Formula  Symmetry  Functional  Constant-volume heat capacity at 50 K [J/(mol K)]  Constant-volume heat capacity at 100 K [J/(mol K)]  Constant-volume heat capacity at 200 K [J/(mol K)]  Constant-volume heat capacity at 298 K [J/(mol K)]  Constant-volume heat capacity at 600 K [J/(mol K)]  Constant-volume heat capacity at 1000 K [J/(mol K)]  lab value
nickel chromite (NiCr2O4)  Ima2, no. 46  r2SCAN+U  9.8  37.8  93.8  126.7  160.3  169.4  NiCr2O4 (phase not stated): heat capacity = 148.8 J/(mol K) (298 K)
RbInS2  I4/mcm  r2SCAN+rVV10  36.4  64.4  86.8  93.2  98.0  99.2  -
LiSr2CoN2  P42/mnm  r²SCAN  28.2  67.8  108.6  126.0  142.8  147.0  -
SrAl2(P2O7)2  P-1  r²SCAN  38  109  237  321  443  489  -
spinel cobalt rhodite (CoRh2O4)  -  r2SCAN+U  11.9  42.7  96.6  128.8  161.0  169.4  -
gadolinium pyrosilicate (Gd2Si2O7)  C2/m, no. 12  r²SCAN  33  81  150  190  243  262  -
MgMnO3  R-3  r2SCAN+U  4.0  21.5  62.5  87.5  113.0  120.5  -
clinohedrite (CaZnSiO₄·H₂O)  -  r²SCAN  20  62  119  154  201  223  -
FeLaTeO₆  P3̄1c, no. 163  r2SCAN+U  28.8  70.2  133.2  170.1  207.9  217.8  -
Al₃Fe₃Mn₂  Immm, no. 71  r²SCAN  24.8  90.4  156.8  178.4  193.6  197.6  -
VTiO₃  R3c, no. 161  r2SCAN+U  6.0  29.0  72.0  94.5  115.5  121.5  -
Hf₂Te  C2/m, no. 12  r²SCAN  33.3  58.8  70.2  72.6  74.4  74.7  -
Rb2CoF6  Fm-3m  r2SCAN+U  63.9  109.8  162.9  189.0  213.3  220.5  -
AgIrCl2F4  C2/m  r²SCAN  56.8  104.0  152.8  173.6  192.0  196.8  -
InPbBr₃  P2₁/m, no. 11  r2SCAN+rVV10  89.5  113.5  121.5  123.5  124.5  124.5  -
V3CP  Cmcm  r²SCAN  8.5  38.0  79.0  98.0  116.5  121.5  -
demicheleite-(I) (bismuth sulfoiodide) (BiSI)  -  r2SCAN+rVV10  37.5  55.5  68.1  71.7  74.1  74.4  -
ScLuRb₂S₄  P3̄m1, no. 164  r2SCAN+rVV10  57.6  121.6  172.0  186.4  196.0  198.4  -
LiEuO2  Pnma  r²SCAN  13.6  35.6  67.2  82.0  94.4  98.0  -
FeTi₂O₁₀P₂  P2₁/c, no. 14  r2SCAN+U  28  94  192  249  327  356  -
AlFeLa₃S₇  P6₃, no. 173  r²SCAN  77  169  248  274  293  296  -
helvine (Mn₄Be₃Si₃O₁₂S)  -  r2SCAN+U  48  140  281  373  501  545  -
Ba2La2CoTe2O12  R-3  r2SCAN+U  80  180  310  376  445  462  -
ReO3Cl  P21/c  r2SCAN+rVV10  34.5  57.0  82.0  94.5  113.0  120.0  -
stibiocolumbite (NbSbO₄)  -  r²SCAN  20.4  51.6  94.2  116.4  139.2  145.8  -
SrCuTe₂O₆  C2/c, no. 15  r²SCAN  54  109  168  199  233  243  -
MoNaRb₂F₆  Fm3̄m, no. 225  r2SCAN+U  75  142  200  223  242  247  -
elpasolite CuNaK₂F₆  -  r²SCAN  58  126  192  218  241  246  -
cubic chromium nitride (CrN)  -  r²SCAN  1.4  9.6  26.6  36.2  45.8  48.4  heat capacity = 47 J/(mol K) (294 K, approximate value)
MgAs₄  P4₁2₁2, no. 92  r²SCAN  35.0  75.5  107.5  116.5  122.5  124.0  -
Zr₂N₂Se  P6₃/mmc, no. 194  r²SCAN  15.5  46.5  81.5  99.5  117.0  122.0  -
Pb₂K₆O₅  P1̄, no. 2  r²SCAN  103  191  268  295  316  321  -